First-principles data

C5H16CdCl2O9P2 (P-1) by r2SCAN+rVV10 → stiffness matrix element C11 29.4 GPa, stiffness matrix element C12 11.0 GPa, stiffness matrix element C13 7.8 GPa, stiffness matrix element C22 34.9 GPa, stiffness matrix element C23 11.7 GPa, stiffness matrix element C33 17.1 GPa
MgRh2Ga (P4/mmm) by r2SCAN → rigidity modulus 89.9 GPa, Young modulus 228 GPa, Poisson coefficient 0.27, crystal density 8.86 g cm⁻³, bulk modulus of elasticity 162 GPa, A^U 0.05
amorphous B51Zr25Y24 oxide by r2SCAN (remark: a learned potential made the glass) → low-frequency dielectric constant 12.375
I41/amd CaCrO4(100) on I-42d CuAlTe2(103) by r2SCAN+rVV10 with HSE06 band edges → VBM of the film relative to the substrate -2.83 eV, CBM of the film relative to the substrate -1.39 eV
CaPtO3 (R-3) by r2SCAN → electron effective mass in the ab plane 2.6 m_e, c-axis electron effective mass 23 m_e
K2Nd2PaSe6 (C2/m) by HSE06 (remark: 4f levels left out) → calculated bandgap energy 2.01 eV
NiCd (Fd-3m) by r2SCAN → V_zz(Cd) -7.39 ×10²¹ V/m², EFG asymmetry (Cd) 0.93
Sr4La5C18 (C2/c) by r2SCAN → optical transmission window width above the lowest-energy plasmon 0.49 eV, photon-energy span of the hyperbolic band 0.00 eV, CIE 1976 a,b chroma 44, lightness in CIE L*a*b* colour space 42, a* 42, yellowness (b*) 14
AuGa (P21/m) by HSE06 → calculated bandgap energy 0.00 eV; vs expt.: AuGa (B31, Pnma): band gap 0 eV (a metal, no gap)
YBiIn2O6 (P-3m1), superlattice, 1/1 stacking by r2SCAN → electron effective mass 0.46 m_e
NaScB2O5 (P21/c) by r2SCAN → band gap pressure coefficient 19.9 meV/GPa, calculated band gap volume deformation potential -1.35 eV, calculated V(∂E_g^dir/∂V) -2.00 eV, bulk modulus of elasticity 67.9 GPa
CsNa(ClO4)2 (R-3m) by r2SCAN → ΔE_hull 35 meV per atom, cohesive energy 2.97 eV/atom, crystal density 3.17 g cm⁻³
C36H20N10O10Pb2 (P-1) by r2SCAN+rVV10 → V_zz(Pb) 12.7 ×10²¹ V/m², EFG asymmetry (Pb) 0.99
Li2SrPbCl6 (R3) by r2SCAN+rVV10 → average Bader volume of Li 3.6 Å3, average Bader volume of Sr 19.8 Å3, average Bader volume of Pb 25.0 Å3, average Bader volume of Cl 30.8 Å3
Ca2LaTi2O7 (I4/mmm) by r2SCAN+U → average net Bader charge per Ca atom 1.59 e, average net Bader charge per La atom 2.14 e, average net Bader charge per Ti atom 2.21 e, average net Bader charge per O atom -1.39 e
LuNi4Au (F-43m) by r2SCAN → Lu magnetic moment -0.06 μB, Ni magnetic moment 0.39 μB